Task: estimate the PBEsol result for ordered BaSe0.75Te0.25 [No. 139] (uniaxially strained by +1% along [110], zero transverse strain).
Answer: static dielectric constant 14.9

Q: What does r2SCAN+rVV10 give for Sr2Pd3Sb2 [No. 14]?
A: The Sb quadrupolar coupling magnitude is 310 MHz and the highest ν_NQR(Sb) is 91.3 MHz.

Task: estimate the r2SCAN+rVV10 result for P3N3Cl3F3 [No. 36].
Answer: elastic modulus c44 4.1 GPa, elastic modulus c55 7.8 GPa and elastic modulus c66 10.6 GPa

Q: What does r2SCAN+rVV10 give for helium (He) [No. 225]?
A: The formation energy relative to the convex hull is 0.0 meV/atom, the atomisation energy per atom is 0.00 eV atom⁻¹ and the density is 0.10 g/cm3.